Computed values

| formula | symmetry | theory | result |
|---|---|---|---|
| RbCaBr3 | Pnma | r²SCAN and r²SCAN+rVV10 | electronic dielectric constant 2.86; ε$_{ionic}$ 3.55; refraction index 1.69; birefringence magnitude 0.006; reflectivity below the band gap 0.066; electronic polarisability 15.6 Å³ per formula unit |
| GaZnAuAg$_2$ | P2$_1$/m | DFT (r2SCAN) | ρλ along the worst axis 15.5 ×10⁻¹⁶ Ω m² |